First-principles data

1. NbPt2 in No. 71: PBEsol+DMFT Sommerfeld coefficient 4.005 mJ/(mol K²)
2. LaFeCN (100) in No. 129, 5.4-Å-thick slab: PBEsol+DMFT Sommerfeld coefficient 25.780 mJ/(mol K²)
3. Zr2Cr2AlC3 in No. 194: PBEsol+DMFT Sommerfeld coefficient 36.784 mJ/(mol K²)
4. Co4Ga3Pb in No. 166: PBEsol+DMFT Sommerfeld coefficient 17.912 mJ/(mol K²)
5. Pd6SbTe2 in No. 107, biaxially strained by -1% in the (001) plane: PBEsol+DMFT Sommerfeld coefficient 10.080 mJ/(mol K²)
6. LaPd4Zn in No. 65: PBEsol+DMFT Sommerfeld coefficient 4.686 mJ/(mol K²)
7. TiNiCo6 in P4/mmm, P4/mmm order with 33% unlike pairs: PBEsol+DMFT Sommerfeld coefficient 76.464 mJ/(mol K²)
8. BaRhIrSn2 in I-4m2, -1.2% biaxial strain in the (100) plane: PBEsol+DMFT Sommerfeld coefficient 5.000 mJ/(mol K²)
9. Sc2CoSi2 (100) in No. 127, 6.1-Å-thick slab: PBEsol+DMFT Sommerfeld coefficient 11.790 mJ/(mol K²)
10. NiAu2Zn2 in C2/m, (001) surface, 5.3 Å film: PBEsol+DMFT Sommerfeld coefficient 6.115 mJ/(mol K²)
11. NbMoCo4 in No. 164: PBEsol+DMFT Sommerfeld coefficient 33.948 mJ/(mol K²)
12. FeIr3 in No. 221: PBEsol+DMFT Sommerfeld coefficient 14.332 mJ/(mol K²)
13. VSiTe in P4/nmm, sheet, 2 layers: PBEsol+DMFT Sommerfeld coefficient 6.909 mJ/(mol K²)
14. ZrRuFeSn in P42/mmc: PBEsol+DMFT Sommerfeld coefficient 1.608 mJ/(mol K²)
15. W2TiSiC4 in No. 156, biaxially strained by -1% in the (0001) plane: PBEsol+DMFT Sommerfeld coefficient 10.208 mJ/(mol K²)
16. CoV in No. 221: PBEsol+DMFT Sommerfeld coefficient 29.22 mJ/(mol K²)